First-principles data

Co(0001) (P63/mmc) contact to Ge2As2Te5(0001) (P-3m1) by r2SCAN+rVV10 with HSE06 band edges (remark: this method failed a lab check: a barrier's change between two metals on one substrate) => electron barrier height 0.00533 eV, hole barrier height 0.446 eV
Au(100) (Fm-3m) contact to Rb2HgO2(001) (I4/mmm) by r2SCAN+rVV10 with HSE06 band edges (remark: this method failed a lab check: a barrier's change between two metals on one substrate) => electron barrier height 2.66 eV, hole barrier height 0.733 eV